Calculated properties

AlCo8 (I4/mmm) by r2SCAN meta-GGA => field gradient Vzz (Al) -0.09 ×10²¹ V/m², field gradient's asymmetry (Al) 0.00, quadrupole coupling size (Al) 0.313 MHz, highest NQR line (Al) 0.094 MHz